Simulation summary

1. VCr2W3Pt6 (C2/m): PBEsol+DMFT Sommerfeld constant 80.45 mJ/(mol K²)
2. Mo2CrPtN (P4/mmm): r²SCAN energy above the convex hull 168 meV per atom, cohesive energy per atom 5.36 eV/atom, DOS at EF 0.73 per eV per atom, bare electronic specific heat coefficient γ 8.60 mJ/(mol K²), volumetric mass density 11.43 g/cc, DFT+SOC formation energy -0.313 eV/atom
3. monoclinic Ca₃PtAl₃ (C2/m): r²SCAN energy above the convex hull 65 meV per atom, cohesive energy per atom 3.82 eV/atom, DOS at EF 0.56 per eV per atom, bare electronic specific heat coefficient γ 9.24 mJ/(mol K²), volumetric mass density 3.79 g/cc, DFT+SOC formation energy -0.572 eV/atom
4. rhombohedral Ir₂CoPt (R3m), (11-20)-oriented surface, slab thickness = 6.7 Å: PBEsol+DMFT Sommerfeld constant 42.48 mJ/(mol K²)
5. trigonal HfTa₂Cr₈Al (P3m1): r²SCAN energy above the convex hull 179 meV per atom, cohesive energy per atom 4.39 eV/atom, DOS at EF 0.62 per eV per atom, bare electronic specific heat coefficient γ 17.6 mJ/(mol K²), volumetric mass density 9.98 g/cc, DFT+SOC formation energy 0.090 eV/atom
6. BaAg2S2 (I4/mmm): r²SCAN constant-volume heat capacity at 50 K 62.0 J/(mol K), constant-volume heat capacity at 100 K 96.0 J/(mol K), constant-volume heat capacity at 200 K 115.5 J/(mol K), constant-volume heat capacity at 298 K 120.5 J/(mol K), constant-volume heat capacity at 600 K 123.5 J/(mol K), constant-volume heat capacity at 1000 K 124.5 J/(mol K)
7. Ti₂TlC MAX phase: r²SCAN energy above the convex hull 0.0 meV per atom, cohesive energy per atom 5.45 eV/atom, DOS at EF 0.28 per eV per atom, bare electronic specific heat coefficient γ 2.68 mJ/(mol K²), volumetric mass density 8.49 g/cc, DFT+SOC formation energy -0.707 eV/atom [observed: density 8.63 g/cm³ (theoretical density from lattice parameters)]
8. orthorhombic La₂Cu₃Ge (Fmmm): r²SCAN energy above the convex hull 45 meV per atom, cohesive energy per atom 4.33 eV/atom, DOS at EF 0.63 per eV per atom, bare electronic specific heat coefficient γ 8.82 mJ/(mol K²), volumetric mass density 6.96 g/cc